Simulation summary

We ran DFT-r2SCAN on Ti4GeN3 (P63/mmc) and found that its r2SCAN resistivity of a square wire of width 8 nm at 300 K is 41.7 μΩ cm. We ran DFT-r2SCAN on intermetallic Ca₂Cu₉Au (Cmmm) and found that its r2SCAN resistivity of a square wire of width 8 nm at 300 K is 12.4 μΩ cm. When intermetallic SrCo₂Al₉ (P6/mmm) is calculated with DFT-r2SCAN, the r2SCAN resistivity of a square wire of width 8 nm at 300 K is 24.0 μΩ cm.